Computed values

Task: estimate the PBEsol+DMFT result for HoCo₃Cu₂ (space group P6/mmm, #191).
Answer: electronic heat capacity coefficient γ 85.20 mJ/(mol K²)

Q: What does PBEsol+DMFT give for Hf₃VC₃N (space group Cm, #8) (fixed Ti₃VC₃N cell)?
A: The electronic heat capacity coefficient γ is 4.176 mJ/(mol K²).

Task: estimate the PBEsol+DMFT result for Co₃Ni₃Cu (space group Cm, #8).
Answer: electronic heat capacity coefficient γ 126.14 mJ/(mol K²)

Task: estimate the PBEsol+DMFT result for Ir₅Ni (space group P4/mmm, #123) (+1% isotropic strain within the (110) plane).
Answer: electronic heat capacity coefficient γ 16.026 mJ/(mol K²)

Q: What does PBEsol+DMFT give for cubic perovskite BaNbO₃ (space group Pm-3m, #221) (pressure: 5 GPa)?
A: The electronic heat capacity coefficient γ is 4.165 mJ/(mol K²).

Task: estimate the PBEsol+DMFT result for Cr₇Ga₃ (space group C2/m, #12).
Answer: electronic heat capacity coefficient γ 49.00 mJ/(mol K²)

Q: What does PBEsol+DMFT give for Co₆AlGa (space group P4/mmm, #123) (superlattice period 1 + 1)?
A: The electronic heat capacity coefficient γ is 112.32 mJ/(mol K²).

Q: What does PBEsol+DMFT give for NbNi5Pd3 (space group Imm2)?
A: The electronic heat capacity coefficient γ is 43.902 mJ/(mol K²).